Simulation summary

formula  symmetry  case  functional  remark  result
brownmillerite-type Fe2Ca2O5  -  -  r²SCAN+U and HSE06  -  ε_∞ 4.33; ionic dielectric constant ε_ion 12.2; RI 2.08; double refraction 0.054; reflectance R (hν < E_g) 0.123; α_e 14.1 Å³ per formula unit
YBiFe6B8O24  P2  -  r²SCAN+U  -  density-of-states mass of conduction electrons 19 m_0; electron effective density of states (Nc) at 300 K 2.1e+21 cm^-3; spacing of the two lowest conduction bands in the spin channel of the CBM 0.00 eV; hole mass 3.3 m_0; density of states effective mass of holes 3.0 m_0; 300 K effective density of valence-band states N_V 1.3e+20 cm^-3
IrCu3Cs2F12  R-3m  -  r²SCAN+U  -  5p orbital population per Cs atom (occupied states) 6.0; cesium 5p band centre (filled states only, valence band top at zero) -7.01 eV; 3d orbital population per Cu atom (occupied states) 9.1; copper 3d band centre (filled states only, valence band top at zero) -3.90 eV; 5d orbital population per Ir atom (occupied states) 6.4; iridium 5d band centre (filled states only, valence band top at zero) -3.31 eV
MgYSi  P-62m  -  r2SCAN  -  volume 21.6 A^3/atom
ReTlLiBr6  P-31c  -  r²SCAN+rVV10  -  hull distance 60 meV atom⁻¹; cohesive energy E_c 3.13 eV per atom; density 5.23 g/cm3; SOC-corrected formation energy -0.785 eV per atom
SnBa4P4  P42/nmc  at a temperature of 600 K  r²SCAN+rVV10  -  cubic-to-harmonic force ratio in percent at classical thermal displacements 29; four-phonon scattering as a percentage of all scattering of heat-carrying phonons 15; percent of lattice heat conduction due to interband phonon tunneling 19
NiIr2W3  P4/mmm  -  r2SCAN  -  volume 14.3 A^3/atom
marsturite (NaCaMn3Si5O15H)  -  -  r²SCAN+U  -  avg. Bader vol. (Na) 7.8 Å³; avg. Bader vol. (Ca) 11.7 Å³; avg. Bader vol. (Mn) 10.2 Å³; avg. Bader vol. (H) 1.1 Å³; avg. Bader vol. (Si) 2.8 Å³; avg. Bader vol. (O) 15.1 Å³
BaCuInF7  C2/c  -  r²SCAN and HSE06  -  largest ω_LO among the polar modes 571 cm-1
Sc4Sb3Se  Cmmm  under biaxial strain of +0.5% in the (001) plane  PBEsol  -  volume 23.5 A^3/atom
AlAcNa2H8  P2/m  -  r²SCAN shifted to the HSE06 gap  -  calculated offset of the absorption onset above the band gap 1.43 eV; lowest photon energy with direct absorption coefficient α_dir ≥ 10 μm⁻¹ 4.35 eV; direct optical absorption coefficient α at λ = 589 nm 0.00 per μm; theoretical maximum power conversion efficiency of a 0.5 μm thick solar cell from direct absorption 4.5 %
MnRb2I4  P21/m  -  r²SCAN+U+rVV10 shifted to the HSE06 gap  -  lowest photon energy with direct absorption coefficient α_dir ≥ 1 μm⁻¹ 4.46 eV; calculated offset of the absorption onset above the band gap 0.07 eV; lowest photon energy with direct absorption coefficient α_dir ≥ 10 μm⁻¹ 4.94 eV; direct optical absorption coefficient α at λ = 589 nm 0.00 per μm; theoretical maximum power conversion efficiency of a 0.5 μm thick solar cell from direct absorption 0.0 %
NiCoYP2  I-4m2  -  r²SCAN + spin-orbit coupling  -  orbital moment of Co for c-axis magnetisation 0.046 μ_B; Co orbital magnetic moment (spin quantization axis along a) 0.041 μ_B; Ni orbital magnetic moment (spin quantization axis along a) 0.009 μ_B
Hf2ZrNiIr2Al3  Amm2  -  r2SCAN  -  resistivity × MFP, worst axis 59.4 ×10⁻¹⁶ Ω m²
Ti2FrBr7  P21/m  -  r²SCAN+U+rVV10  -  hull distance 0.0 meV atom⁻¹; density 4.64 g/cm3; SOC-corrected formation energy -1.583 eV per atom
TaCr3Ag2S8  Pmna  -  r2SCAN  -  effective mass of electrons 0.71 m_0
V4O3F9  P1  -  r²SCAN+U  -  magnetization M 0.00 μB per atom
CoRuGaSi  F-43m  -  r2SCAN  -  Drude plasma frequency 4.61 eV; v_F,rms 6.00 ×10⁵ m/s; ρλ 16.4 ×10⁻¹⁶ Ω m²
ordered K0.5Na0.5MgGe2O5F  C2/m  -  PBEsol  without LO-TO splitting  highest optical phonon frequency at Γ 876 cm-1
AcCrOsO6  P312  -  HSE06  -  calculated direct band gap 1.33 eV
Zn2PdSr  R3m  -  r2SCAN  -  nearest-neighbour bond length d(Pd–Zn) 2.55 Å; Zn–Zn nearest-neighbor distance 2.61 Å; nearest-neighbour bond length d(Sr–Zn) 3.07 Å
Al5CuMoNb  Pmm2  -  PBEsol  -  resistivity ρ at 300 K 36.8 μΩ·cm
Nb2WSe4S2  P3m1  -  HSE06  -  smallest principal electron effective mass 1.2 m_0; density-of-states mass of conduction electrons 2.0 m_0; electron effective density of states (Nc) at 300 K 7e+19 cm^-3; hole mass 0.77 m_0; smallest principal hole effective mass 0.71 m_0; maximum hole effective mass over all directions 0.80 m_0
johachidolite (AlCaB3O7)  -  at a temperature of 600 K  r2SCAN  -  κ_L along a in a single 100 nm grain 4.7 W/m·K; κ_L along b in a single 100 nm grain 5.5 W/m·K; c-axis lattice thermal conductivity of a single 100 nm grain 4.2 W/m·K